DFT results

Within DFT (r2SCAN), tetragonal La2Pt3GaAl4 in P-4m2 is found to have an average Bader charge of La of 1.59 e, an average Bader charge of Pt of -2.94 e, an average Bader charge of Ga of -0.99 e and an average Bader charge of Al of 1.66 e.
triclinic Li2C2N2SeS in P1 (ordered, space group P1, 67% unlike pairs) was studied in DFT (PBEsol) (remark: doubtful), where its effective mass of electrons equals 1.43 m_0.